DFT results

Ag₄Al₅ [Cm, No. 8] | DFT (r2SCAN) | resistivity times mean free path along worst axis: 13.3 ×10⁻¹⁶ Ω m²
InAlSe₃ [Cmc2₁, No. 36] | r²SCAN+rVV10 | density: 4.90 g/cm³ | cohesive energy: 3.74 eV/atom
InP₁₋ₓAsₓ (x = 0.622) [F-43m, No. 216], random alloy | hybrid DFT (HSE06) | calculated band gap: 0.78 eV
K6O2Se [P-31m], (11-20) surface, 3.4 Å film | HISS+SOC | calculated band gap: 1.83 eV
TlHfS₂F [P2₁/m, No. 11], (1 0 0)-oriented surface, slab thickness = 15.0 Å | DFT (r2SCAN) | surface energy: 0.16 J/m²
Cd₃ZnSTe₃ [R3m, No. 160], (11-20)-oriented surface, slab thickness = 6.6 Å | HSE12 | calculated band gap: 2.62 eV
K₂Ca₂(CO₃)₃ [R3, No. 146] | DFT (r2SCAN) | energy above hull: 7 meV/atom | cohesive energy: 5.64 eV/atom | density: 2.67 g/cm³
BaIn4 [I4/mmm] | DFT (r2SCAN) (remark: In frozen waves, with the same functional and other k-points, the mode nearest to the one at 1i cm⁻¹ lies at 10, so that frequency is doubtful) | percent change of axes for 1 percent of volume (a): 0.38 | percent change of axes for 1 percent of volume (c): 0.24